Simulation summary

[r2SCAN+rVV10] C22H20Mn2N4O12P2 in P-1: n(N 2p) per atom summed over filled states = 3.4, occupied N 2p band center relative to the valence band maximum = -5.37 eV, n(H 1s) per atom summed over filled states = 0.6, occupied H 1s band center relative to the valence band maximum = -7.38 eV, n(Mn 3d) per atom summed over filled states = 5.2, occupied Mn 3d band center relative to the valence band maximum = -1.61 eV
[DFT-r2SCAN] Ba2Sr7 in P-3m1: Ba-site Vzz = 0.09 ×10²¹ V/m², Ba-site field-gradient asymmetry parameter = 0.41, absolute value of eQV_zz/h at the barium nucleus = 0.537 MHz, frequency of the uppermost Ba NQR line = 0.276 MHz
[DFT-r2SCAN] Ba3Sr2In4 in P-3m1: partial DOS of Ba 5d states at EF per eV and Ba atom = 0.69, partial DOS of Sr 4d states at EF per eV and Sr atom = 0.36, partial DOS of In 5s states at EF per eV and In atom = 0.036, partial DOS of In 5p states at EF per eV and In atom = 0.81
[DFT-HSE06] C12H23BrO3 in P-1: calculated energy band gap = 5.70 eV
[DFT-r2SCAN] KNaMg2Si4O10F2 in C2/m: lowest zone-centre optic mode frequency (negative when imaginary) = 75.08 cm-1
[r2SCAN+rVV10] Hf2CSe in P63/mmc: ρ = 11.84 g/cm³, energy relative to the most stable decomposition products = -99 meV/atom, cohesive energy = 7.29 eV/atom, total density of states (TDOS) at EF = 0.14 per eV per atom
[DFT-HSE06] CrSnO2 in P63/mmc, +0.75% biaxial strain in the (11-20) plane: D(E) averaged from about 0.2 eV below to about 0.2 eV above EF = 0.084 states/eV per atom, spin polarisation in the vicinity of the Fermi level = 0.06 %, maximum spin magnetic moment on a single atom = 2.664 μ_B, strain energy = 1.110 meV/atom, average in-plane stress (tensile positive) = 2.163 GPa
[DFT-r2SCAN] YNiAs in P-6m2: wavelength of the dip in reflectivity = 450 nm, dip reflectance = 25 %
[SevenNet-0 (machine-learned potential)] CuAlF6 in R-3: lowest zone-centre optic mode frequency (negative when imaginary) = 79.43 cm-1
[DFT-PBEsol] Ag3BiSe4 in Pmm2: D(E) averaged from about 0.4 eV below to about 0.4 eV above EF = 0.638 states/eV per atom, ΔE vs. I-42m order = 33.86 meV/atom
[DFT-r2SCAN] Cu3GeO4 in Cm: enthalpy of formation = -0.94 eV/atom
[DFT-r2SCAN] CaUP2 in R-3m: volume per atom = 24.1 Å³ per atom